Simulation summary

crystal & space group & system & theory & isotropically averaged electron mobility μ$_{e}$ at 300 K [cm² V⁻¹ s⁻¹] & μ$_{e}$ along the stress axis at 300 K [cm² V⁻¹ s⁻¹] & electron mobility μ$_{e}$ at 300 K averaged over directions normal to the stress axis [cm² V⁻¹ s⁻¹] & direction-averaged hole drift mobility at 300 K [cm² V⁻¹ s⁻¹] & 300 K mobility of holes in the loading direction [cm² V⁻¹ s⁻¹] & average μ$_{h}$ normal to the stress axis at 300 K [cm² V⁻¹ s⁻¹] \\
\hline
ordered In$_{0.5}$Al$_{0.5}$N & Pmn2$_{1}$ & under uniaxial strain of +0.8% in the [010] direction & PBEsol on HSE06 bands+SOC & 640.1 & 768.8 & 575.7 & 40.44 & 8.352 & 56.48 \\